Simulation summary

compound  space group  functional  result
Ba$_3$CdTa$_2$O$_9$ (barium cadmium tantalum oxide)  P$\bar{3}$m1  r²SCAN  cell volume 218.2 Å³; number of formula units Z 1
YHfAu6  Pmm2  r²SCAN  cell volume 150.8 Å³; number of formula units Z 1
Pt3Ag5  Cmmm  PET-MAD-S 1.6 (machine-learned potential)  cell volume (Z = 2) 262.9 Å³
SrPdSb (strontium palladium antimonide)  P6$_3$/mmc  HSE06  cell volume 164.4 Å³; number of atoms in the cell 6
Fe-Pt compound FePt$_3$  I4/mmm  PBEsol  cell volume (8 atoms) 114.7 Å³
MgFe2Ti2Sn(PO4)6  R3  r²SCAN+U  cell volume (hexagonal axes, Z = 3) 1372 Å³
Ba-Mn-Co-Sn compound BaMn$_3$Co$_8$Sn$_5$  P4/mmm  r²SCAN  cell volume (Z = 1) 275.6 Å³
Au$_2$SO$_3$  P2$_1$/c  PBEsol  cell volume (Z = 4) 396.5 Å³
Al2AsSb  R-3m  LDA  cell volume (hexagonal axes) 241.2 Å³; number of formula units Z 3
Ba$_2$CuTe$_3$ (barium copper telluride)  P$\bar{6}$  PW91  cell volume 293.9 Å³; number of formula units Z 1
Mg$_6$TeS$_5$  Cm  PBEsol+D3  cell volume (24 atoms) 572.7 Å³
BaHfS$_3$ (barium hafnium sulfide)  R$\bar{3}$c  PBEsol  cell volume (hexagonal axes) 717.4 Å³; number of formula units Z 6